First-principles data

Crystal  Space group  System  Functional  Remark  Result
CaFe3Si2  P63/mmc  -  r2SCAN  -  density of states at the Fermi level 0.46 per eV per atom
monoclinic C<sub>6</sub>H<sub>9</sub>AlF<sub>3</sub>NO  P2<sub>1</sub>/c  -  vdW-DF-C09  -  E<sub>form</sub> -0.80 eV/atom
orthorhombic Al<sub>2</sub>SiO<sub>5</sub>  Pnnm  Mn-on-Al substitution, Wyckoff site 4e at 0, 0, 0.24, growth conditions giving the lowest defect formation energy  r2SCAN with HSE06 band edges  -  formation energy E<sub>f</sub> of the defect with charge +1 for a Fermi level at the top of the valence band -1.99 eV; formation energy E<sub>f</sub> of the defect with charge 0 for a Fermi level at the top of the valence band 0.10 eV; formation energy E<sub>f</sub> of the defect with charge -1 for a Fermi level at the top of the valence band 4.57 eV
Sc3Zr3FeSb2  P-62m  -  r2SCAN  -  CIE 1976 lightness 76; colour parameter a* 0.00; CIE 1976 b* coordinate 5; C*<sub>ab</sub> 5
trigonal Zr<sub>4</sub>Sb<sub>2</sub>AsP  P-3m1  -  PBEsol+SOC  -  electron-phonon resistivity at 300 K 37.0 μΩ-cm
trigonal Al<sub>2</sub>Zn<sub>3</sub>Cu<sub>4</sub>  P-3m1  -  r2SCAN  -  Cu–Zn nearest-neighbor distance 2.50 Å; Cu–Al nearest-neighbor distance 2.53 Å
C6H18Cl4MnN2  P21/c  -  r2SCAN+rVV10  -  largest local spin moment inside an integration sphere 4.39 Bohr magnetons; mean spin-splitting energy over the uppermost 1 eV of the occupied bands 0.005 eV; mean spin splitting ⟨ΔE<sub>s</sub>⟩ of the empty bands (lowest 1 eV) 0.004 eV; total energy of the lowest non-AM ordering minus that of the lowest AM ordering 0.0 meV per magnetic atom
monoclinic Sn<sub>6</sub>Cu<sub>3</sub>Ir<sub>8</sub>Zr<sub>7</sub>Sc<sub>3</sub>Li<sub>4</sub>Sb<sub>4</sub>(015) surface  Pm  -  r2SCAN  -  surface formation energy 1.57 J/m^2
amorphous niobium titanium germanium oxide (Ti/(Nb+Ti+Ge) = 0.32, Ge/(Nb+Ti+Ge) = 0.09)  -  -  r2SCAN+rVV10  a learned potential made the glass  mass per unit volume 4.238 g cm⁻³; Young's modulus 84.253 GPa; mean cation coordination number 5.451; average bond length 1.931 Å; energy of formation ΔE<sub>f</sub> -2.873 eV/atom
monoclinic SrGe<sub>3</sub>Cl<sub>8</sub>  Cm  -  r2SCAN+rVV10  -  electron effective mass 0.84 m0
tetragonal InCu<sub>2</sub>Mg  P4/mmm  -  PET-OMat-S (machine-learned potential)  -  bulk elastic modulus 77 GPa
Bi2Al4O9  Pbam  Bi vacancy, in the growth that favours it most  r2SCAN with HSE06 band edges  -  formation energy (E<sub>F</sub> = E<sub>g</sub>/2) 3.26 eV
half-Heusler SnRhNb  -  -  r2SCAN  -  E<sub>form</sub> -0.58 eV/atom
monoclinic SnCdAsP  Cc  holes  r2SCAN+SOC  The undoped crystal's own electrons and holes change the coefficient by 10 μV/K or more up to 10¹⁸ per cm³ at 600 K and up to 10¹⁹ at 900 K, and the second set's often at heavier doping and lower temperature too. Those values, of which some even have their sign reversed, hang on the gap, and on giving electrons and holes the same relaxation time. r2SCAN usually makes a gap too narrow. HSE06 gives these bands a gap of 0.74 eV  (PF/τ)_max (300 K) 9.9 ×10¹⁰ W/(m K² s); (PF/τ)_max (600 K) 33 ×10¹⁰ W/(m K² s); (PF/τ)_max (900 K) 60 ×10¹⁰ W/(m K² s)
tetragonal In<sub>2</sub>Pt<sub>9</sub>Pd  P4/mmm  -  r2SCAN  -  In quadrupolar coupling constant C<sub>Q</sub> (absolute value) 14.6 MHz; maximum indium nuclear quadrupole resonance (NQR) frequency 2.44 MHz
rhombohedral MoMg<sub>3</sub>O<sub>6</sub>(11-20) surface  R3  O-terminated, with 2 O beneath, from the bulk band edges  HSE06  -  E<sub>vac</sub> − E<sub>CBM</sub> 4.81 eV
MoRb2OCl5  I4mm, No. 107  (110) in-plane biaxial strain of +2%  r2SCAN  doubtful  hole effective mass (harmonic mean over directions) 2.345 m0
Fd-3m SrPd2(111) on I4/mcm CuAl2(110)  -  -  r2SCAN+rVV10  -  work of separation (WoS) 2.16 J/m^2; shortest interatomic distance across the interface 2.41 Å; work function of the film minus that of the substrate -1.58 eV
monoclinic Mg<sub>3</sub>Sr<sub>2</sub>Si<sub>4</sub>  C2/m  -  r2SCAN  -  Si 3p electron count per atom (filled states) 3.8; silicon 3p band centre (filled states only, Fermi level at zero) -3.04 eV
orthorhombic MnAs<sub>2</sub>  Pnnm  -  r2SCAN  -  EFG tensor eigenvalue V<sub>zz</sub> for Mn 2.13 ×10²¹ V/m²; electric field gradient asymmetry η at the manganese nucleus 0.99; Mn quadrupolar coupling constant C<sub>Q</sub> (absolute value) 17.0 MHz; maximum manganese nuclear quadrupole resonance (NQR) frequency 4.51 MHz; EFG tensor eigenvalue V<sub>zz</sub> for As 12.3 ×10²¹ V/m²; electric field gradient asymmetry η at the arsenic nucleus 0.61
trigonal Mo<sub>2</sub>S<sub>7</sub>  P3  -  r2SCAN+rVV10  -  crystal density 3.82 g cm⁻³; E<sub>compound</sub> − E<sub>competing</sub> phases 37 meV atom⁻¹; E<sub>coh</sub> per atom 4.35 eV/atom
rhombohedral V<sub>3</sub>CsBr<sub>12</sub>  R3c  -  r2SCAN+U+rVV10  -  density of states at the Fermi level 0.69 per eV per atom
orthorhombic SnAl<sub>2</sub>O<sub>4</sub>  Ama2  n-type carriers  r2SCAN+SOC  -  thermoelectric power at 900 K and a carrier density of 1e+18 cm⁻³ -721 μV/K; thermoelectric power at 900 K and a carrier density of 1e+19 cm⁻³ -522 μV/K; thermoelectric power at 900 K and a carrier density of 1e+20 cm⁻³ -325 μV/K; thermoelectric power at 900 K and a carrier density of 1e+21 cm⁻³ -135 μV/K
orthorhombic Eu<sub>2</sub>GeB<sub>2</sub>O<sub>8</sub>  Pbcn  -  r2SCAN  -  μ<sub>0M</sub> 0.99 T
orthorhombic AlMnTa  Imma  double counting: fixed, kelvin: 600  r2SCAN+DMFT at 600 K with a fixed double counting  -  spectral weight on magnetic ions normalised to the total at the poorer edge of the DMFT energy gap, assigned 0 if there is no gap or a broad band sets it 0.00 %
hexagonal V<sub>4</sub>SiC<sub>2</sub>As  P-6m2  -  r2SCAN  -  resistivity–mean free path product along the worst axis 12.4 ×10⁻¹⁶ Ω m²
NASICON-type NZP  -  -  r2SCAN  -  VB1–VB2 splitting 0.00 eV
Cs2SrCdCl6  Fm-3m  +0.8% biaxial strain in the (110) plane  r2SCAN  -  frequency of the lowest Γ-point optical mode (negative values denote imaginary frequencies) -26.22 cm-1; mean electronic dielectric constant ε<sub>∞</sub> 2.717; direction-averaged n(0) 1.648
KSc(C2O4)2·2H2O  P6222  -  r2SCAN+rVV10  -  shear modulus 12.3 GPa; Young's modulus 33.8 GPa; Poisson ratio 0.38; crystal density 1.92 g cm⁻³; bulk modulus of elasticity 46.1 GPa; elastic anisotropy (universal index) 0.26
trigonal K<sub>3</sub>TlS<sub>2</sub>O<sub>8</sub>  P-3m1  -  r2SCAN shifted to the HSE06 gap  -  refractive index for 589 nm light polarised normal to the c axis 1.63; refractive index at 589 nm for light polarized along c 1.65
monoclinic RhSbP  P2<sub>1</sub>/c  -  r2SCAN  -  α<sub>h</sub> 0.136; hole polaron binding energy 4.4 meV; polaron mass for holes 0.31 m0; effective longitudinal optical phonon frequency 32 meV
cubic AlZn<sub>6</sub>Sr<sub>12</sub>  Im-3  -  r2SCAN  -  Zn 3d electron count per atom (filled states) 10; zinc 3d band centre (filled states only, Fermi level at zero) -7.33 eV; Al 3p electron count per atom (filled states) 3.7; aluminum 3p band centre (filled states only, Fermi level at zero) -0.59 eV